According to PBE+D3(BJ), HfS₂Te₂Zr (Pm) has a unit cell volume (6 atoms) of 150.9 Å³.
At the DFT-r2SCAN level, SrBiSbO6 (P-31c) shows a conventional cell volume (Z = 2) of 274.9 Å³.
According to MACE-MPA-0 (machine-learned potential), LuO₁₆Sc₂Ta₄Y (C2) has a volume of the conventional unit cell of 568.3 Å³, a number of atoms in the cell of 48 and a volume per atom of 11.84 Å³.
According to DFT-PBEsol, OSn₂Ti₆ (P3̄m1) has a cell volume V (9 atoms) of 140.8 Å³.